First-principles data

Crystal, Symmetry, Case, Theory, Result
tetragonal intermetallic Mg5Sc3, I4/mmm, -, PBEsol, atomic volume 22 A^3/atom
HfAu2Zn8, Immm, -, r2SCAN, C_abs/V of a small sphere in water (400–700 nm) 11 μm²/μm³; C_abs/V of a small sphere in water (700–1350 nm) 3.4 μm²/μm³
orthorhombic intermetallic Y6Ag5Al, Cmmm, -, r2SCAN, shear elastic modulus 30.6 GPa; elastic modulus 80.3 GPa; negative ratio of transverse to axial strain 0.31; crystal density 6.37 g/cm^3; bulk modulus of elasticity 70.8 GPa; universal anisotropy index A^U 0.26
orthorhombic intermetallic LaPdCd2, Cmcm, -, r2SCAN, g(EF) 0.41 per eV per atom
LiCl, F-43m, "(110) surface, 11.5 Å film", r2SCAN, surface EA 1.3 eV
monoclinic Rb2Sm2US6 (rubidium samarium uranium sulfide), C2/m, -, r2SCAN+rVV10, formation energy from the elements -2.0 eV per atom
Y2GeMoO8, I-4, -, r2SCAN, average Bader volume per Y atom 11.8 Å^3; average Bader volume per Ge atom 7.2 Å^3; average Bader volume per Mo atom 9.3 Å^3; average Bader volume per O atom 12.9 Å^3
Sr2Cu2S3, C2/m, "(310) surface, ending in Cu over Sr", r2SCAN, mean of the two principal surface stresses (tension positive) 0.1 N/m
Ni3AuN, Pm-3m, -, r2SCAN, 11 component of the elastic stiffness tensor in Voigt notation 341 GPa; 12 component of the elastic stiffness tensor in Voigt notation 164 GPa; 44 component of the elastic stiffness tensor in Voigt notation 61.3 GPa
Li2TlNbS4, I-42m, -, r2SCAN, lithium electric field gradient (Vzz) 0.153 ×10²¹ V/m²; EFG asymmetry parameter η at the Li site 0.00; Li quadrupolar coupling constant CQ (absolute value) 0.148 MHz; highest NQR transition frequency for Li 0.074 MHz; thallium electric field gradient (Vzz) 4.26 ×10²¹ V/m²; EFG asymmetry parameter η at the Tl site 0.00
(012) orthorhombic intermetallic RhPt2 surface, Immm, -, r2SCAN, vacuum work function 5.3 eV
tetragonal intermetallic Zr8NiCu3, P4/mmm, -, r2SCAN, spectral width of the hyperbolic regime 0.00 eV; absorptive part ε2 of the interband dielectric function averaged from 800 to 2500 nm 47
H-LaBO3, P21/m, -, r2SCAN, 5d orbital population per La atom (occupied states) 1.0; barycentre of the filled part of the La 5d band referenced to the valence band edge Ev -3.02 eV; 4f orbital population per La atom (occupied states) 0.2; barycentre of the filled part of the La 4f band referenced to the valence band edge Ev -1.89 eV; 2p orbital population per B atom (occupied states) 1.0; barycentre of the filled part of the B 2p band referenced to the valence band edge Ev -4.18 eV
(100) triclinic HoWO4Br surface, P-1, -, r2SCAN, surface energy γ 0.5 J m⁻²
tetragonal intermetallic NiCo3Al2, P4/mmm, -, LDA, magnetic moment per atom 0.4 μB per atom
monoclinic CsTiBr3 (cesium titanium bromide), C2/m, -, r2SCAN+U+rVV10, "single-axis rms displacement u_rms (Cs, 0 K) 0.054 angstrom; single-axis rms displacement u_rms (Ti, 0 K) 0.051 angstrom; single-axis rms displacement u_rms (Br, 0 K) 0.052 angstrom"